{"compound": "Al2La2GeS8", "space_group": "Cmc2_1, no. 36", "method": "r²SCAN", "max. longitudinal piezo coefficient e [C/m2]": 0.73, "max. longitudinal piezo coefficient d [pC/N]": 13.4, "highest shear-mode piezoelectric charge coefficient [pC/N]": 12.3, "magnitude of the piezoelectric charge constant under hydrostatic pressure [pC/N]": 8.9, "max. longitudinal piezo voltage constant g [mV m/N]": 105, "max. coupling kt² [%]": 6.5}